DFT results

formula & space group & functional & remark & total magnetic moment [μB per formula unit] \\
\hline
MgVN$_2$ & No. 166 & r2SCAN+D3(BJ)-ATM & other calculations of this phase find no net moment & 0.97 \\